We ran LDA on Rb2O6IBr (space group R3m) and found that its transverse speed of sound in a polycrystal is 2.163 km/s and its elastic Debye temperature is 281.4 K.
We ran PET-MAD-S 1.6 (machine-learned potential) on HgCd₂La₃ (space group P-3m1) and found that its transverse speed of sound in a polycrystal is 1.251 km/s and its elastic Debye temperature is 135.5 K.